{"compound": "intermetallic YAgSn2", "space_group": "P4/mmm", "method": "r2SCAN", "mean Bader charge on yttrium atoms [e]": 1.55, "mean Bader charge on silver atoms [e]": -0.44, "mean Bader charge on tin atoms [e]": -0.55}
{"compound": "Na2InTiS4 (sodium indium titanium sulfide)", "space_group": "P2/m", "method": "r2SCAN", "mean Bader charge on sodium atoms [e]": 0.86, "mean Bader charge on indium atoms [e]": 1.43, "mean Bader charge on titanium atoms [e]": 1.76, "mean Bader charge on sulfur atoms [e]": -1.23}
{"compound": "alpha-Ni2O7P2", "method": "r2SCAN+U", "mean Bader charge on nickel atoms [e]": 1.44, "mean Bader charge on phosphorus atoms [e]": 3.89, "mean Bader charge on oxygen atoms [e]": -1.52}
{"compound": "Pd15P2 (palladium phosphide)", "space_group": "R-3", "method": "r2SCAN", "mean Bader charge on palladium atoms [e]": -0.06, "mean Bader charge on phosphorus atoms [e]": 0.43}